Computed values

Within r2SCAN+U, RbTlPuCl6 (Cc) is found to have a ΔE_hull of 2 meV atom⁻¹ and a crystal density of 4.46 g/cm3. Within r2SCAN+rVV10 with HSE06 band edges, Fm-3m HfO2(111) on I41/a ZrGeO4(112) is found to have a hole barrier from HfO2 into ZrGeO4 of 0.41 eV and an electron barrier from ZrGeO4 into HfO2 of 0.02 eV. Al2GeS (I-42d) was studied in r2SCAN+rVV10, where its crystal density equals 3.03 g/cm3, its energy above the convex hull of competing phases equals 47 meV atom⁻¹ and its crystal binding energy relative to isolated atoms equals 4.16 eV atom⁻¹. CuHo2O4 (Cmce) was studied in HSE06 hybrid DFT (remark: 4f levels left out), where its calculated lowest direct bandgap equals 3.45 eV.